Crystal & Space group & Theory & Result \\
\hline
FeO(OH) & Pca2$_1$, #29 & r²SCAN & unit cell volume (Z = 4) 126.2 Å³ \\
wurtzite GaAs & P6$_3$mc, #186 & PBEsol & unit cell volume 92.06 Å³; number of atoms in the cell 4 \\
NaCd$_2$ScF$_8$ & Cmmm, #65 & r²SCAN & unit cell volume 348.5 Å³; number of formula units Z 2 \\
Mo3P2 & P4/mbm & SOGGA11 & unit cell volume (Z = 2) 143.5 Å³ \\
Ho$_2$ScSiSe$_2$ & Immm, #71 & r²SCAN & unit cell volume (12 atoms) 274.3 Å³; volume per atom 22.86 Å³ \\
RbKBa4Bi2O10 & C2/m & r2SCAN+D4 & unit cell volume (36 atoms) 676.7 Å³ \\
ZrTiAs & I4/mmm & PBEsol & unit cell volume 206.3 Å³; number of atoms in the cell 12 \\
LiCdVF$_6$ & P$\bar{3}$1c, #163 & r2SCAN+rVV10 & unit cell volume 214.2 Å³; number of atoms in the cell 18 \\
CdZn$_3$Si$_2$O$_8$ & R$\bar{3}$m, #166 & PET-OMAD-S (machine-learned potential) & unit cell volume (hexagonal axes) 429.4 Å³; number of formula units Z 3 \\
InGa$_3$Al$_2$N$_6$ & R3, #146 & PBEsol & unit cell volume (hexagonal axes, Z = 3) 419.5 Å³ \\
KLiBe2F6 & I4 & r²SCAN & unit cell volume 1142 Å³; number of atoms in the cell 80; volume per atom 14.28 Å³ \\
Hf$_8$Pd$_4$As$_3$P & Cm, #8 & PET-OMat-S (machine-learned potential) & unit cell volume 592.8 Å³; number of formula units Z 2; volume per atom 18.52 Å³ \\
CaCrO3 & Pnma & r²SCAN & unit cell volume (20 atoms) 208.8 Å³ \\
polarite (Pd$_2$PbBi) & - & r²SCAN & unit cell volume 677.4 Å³; number of atoms in the cell 32 \\
MgIn$_2$S$_4$ & Fd$\bar{3}$m, #227 & r²SCAN & unit cell volume (Z = 8) 1260 Å³ \\
Y2CoGa3 & Cm & r²SCAN & unit cell volume 233.9 Å³; number of atoms in the cell 12 \\
Ru & Fm$\bar{3}$m, #225 & PBEsol & unit cell volume 53.42 Å³; number of atoms in the cell 4 \\
CuZrH$_6$ & R$\bar{3}$m, #166 & PBE & unit cell volume (hexagonal axes, 24 atoms) 159.5 Å³ \\
AgBS2 & P21 & LDA & unit cell volume 136.0 Å³; number of atoms in the cell 8 \\
Ge4TeSe3 & P3m1 & r2SCAN+D4 & unit cell volume 201.1 Å³; number of atoms in the cell 8 \\
GaBr$_3$ & P2$_1$/c, #14 & r2SCAN+rVV10 & unit cell volume 505.1 Å³; number of formula units Z 4; volume per atom 31.57 Å³ \\
Ba2HgAuAs2 & P-6m2 & PBEsol & unit cell volume 166.8 Å³; number of atoms in the cell 6 \\
TlAu3Se2 & P-3m1 & r2SCAN+rVV10 & unit cell volume (6 atoms) 157.4 Å³ \\
KTlAl$_2$H$_8$ & Cmmm, #65 & PET-MAD-S 1.6 (machine-learned potential) & unit cell volume (Z = 2) 275.9 Å³ \\
Sc$_2$GeSe & P4/mmm, #123 & TM & unit cell volume (4 atoms) 80.94 Å³; volume per atom 20.24 Å³ \\
SrAuBi & P63/mmc & PBEsol & unit cell volume 175.4 Å³; number of formula units Z 2; volume per atom 29.24 Å³ \\
BaNiS$_2$ & P4/nmm, #129 & r²SCAN & unit cell volume (Z = 2) 179.1 Å³; volume per atom 22.39 Å³ \\
ScZrTe & P4/nmm, #129 & PET-OMat-S (machine-learned potential) & unit cell volume (Z = 2) 137.8 Å³ \\
Ti4Ir5Zn & P4/mmm & r²SCAN & unit cell volume (Z = 1) 146.2 Å³ \\
CdO & Fm-3m & r2SCAN+rVV10 & unit cell volume 103.0 Å³; number of atoms in the cell 8; volume per atom 12.87 Å³ \\
FeCo$_2$ & P$\bar{6}$m2, #187 & PBEsol & unit cell volume (Z = 2) 62.10 Å³ \\
Ni$_7$Au$_2$ & P$\bar{3}$1m, #162 & PBEsol & unit cell volume (9 atoms) 108.4 Å³ \\